Computed values

When ordered Si0.5Sn0.5 (Ama2) is calculated with SevenNet-0 (machine-learned potential), the unit-cell volume is 440.4 Å³ and the number of atoms in the cell is 16.
When orthorhombic Sc2W3O12 is calculated with r2SCAN+rVV10, the unit-cell volume (68 atoms) is 1214 Å³.
When Ga4P3Bi (P-43m) is calculated with PBEsol, the unit-cell volume (Z = 1) is 180.7 Å³ and the volume per atom is 22.59 Å³.
When Ca7Sn3O2 (Cmmm) is calculated with HSE06, the unit-cell volume is 567.8 Å³ and the number of formula units Z is 2.